formula & space group & case & theory & result \\
\hline
LaMg$_{6}$Ge$_{2}$ & #123 & - & r2SCAN meta-GGA & per-atom electron population of the occupied La(5d) states 2.4; occupied La 5d band center relative to the Fermi level -2.17 eV; per-atom electron population of the occupied La(4f) states 0.2; occupied La 4f band center relative to the Fermi level -1.46 eV; per-atom electron population of the occupied Ge(4s) states 1.6; occupied Ge 4s band center relative to the Fermi level -8.62 eV \\
C12H14CdN4O7S & Cc & - & r²SCAN+rVV10 shifted to the HSE06 gap & static index of refraction (electronic only) 1.75; electronic dielectric constant 3.05; refractive index at 589 nm 1.79; static electronic birefringence 0.175; birefringence at a wavelength of 589 nm 0.202; Abbe number 24 \\
Be$_{2}$Zn$_{3}$SSe$_{4}$ & #160 & 6 GPa & SevenNet-0 (machine-learned potential) & volume per atom 18.9 Å³/atom \\
AgScS2 & R3m & - & r2SCAN meta-GGA & energy above the convex hull 0.0 meV per atom; cohesive energy 4.63 eV per atom; volumetric mass density 4.32 g/cc \\